## AlOCl/CdI$_2$ bilayer
HSE06 with r2SCAN's spin-orbit shift results
theoretical band gap of CdI$_2$: 3.12 eV
theoretical band gap of AlOCl: 7.51 eV

## GaAl4Sb5 (space group I-4m2)
PET-MAD-S 1.6 (machine-learned potential) results
remark: without LO-TO splitting
highest phonon wavenumber at q = 0 (without LO–TO splitting): 331 1/cm

## Hf$_2$Rh$_3$Pt$_3$ (space group Pmmm)
r²SCAN results
heat of formation: -1.02 eV atom⁻¹

## Ca$_3$Ga$_4$ (space group Immm), (001)-oriented surface, Ca-terminated, with Ga beneath
r²SCAN results
average surface stress (f$_{xx}$ + f$_{yy}$)/2 (positive in tension): 1.1 N/m

## V2Ru2Co3Pt (space group Fmmm)
HSE results
theoretical VBM–CBM gap: 0.00 eV

## CuFe(PO4)2 (space group P21/m)
r2SCAN+U results
heat of formation: -1.89 eV atom⁻¹

## Ta$_3$As$_5$ (space group Cmcm)
HSE results
heat of formation: -0.19 eV atom⁻¹

## Sr$_3$NbN$_3$ (space group P6$_3$/m)
r²SCAN results
m$_e$* (DOS): 6.5 mₑ
electron effective density of states (Nc) at room temperature: 4.2e+20 per cm³
energy separation between the two lowest conduction bands: 0.00 eV
hole effective mass m$_h$*: 1.3 mₑ
valence band DOS mass: 8.8 mₑ
effective density of states for holes at room temperature: 6.6e+20 per cm³

## Sr2CoTaO6 (space group Fm-3m), Li on Sr's site, in the growth that favours it most
r2SCAN with HSE06 band edges results
remark: further charges may be stable
charge-state -1 formation energy (E$_F$ at the VB maximum): 3.79 eV

## ZrIr7 (space group Fm-3m), -2% uniaxial strain along [110]
PET-OMat-S (machine-learned potential) results
strain energy: 9.303 meV per atom
axial stress under uniaxial loading (tensile positive): -10.26 GPa

## Mg$_5$Pd$_4$Al$_4$ (space group I4/m)
r²SCAN results
Pd 4d partial density of states at the Fermi level per eV per Pd atom: 0.10
Al 3p partial density of states at the Fermi level per eV per Al atom: 0.30

## vanadium pentoxide (space group Pnma)
HSE results
theoretical VBM–CBM gap: 3.56 eV
measured: V2O5 (Pmmn): band gap = 2.23 eV